Computed values

When PbBaO2 (space group P2_1/c) is calculated with DFT (r2SCAN), the hole mass (at 2° from a) is 0.37 m_e, the hole mass (along b) is 1.1 m_e and the hole mass (at 2° from the normal to the ab plane) is 3.3 m_e.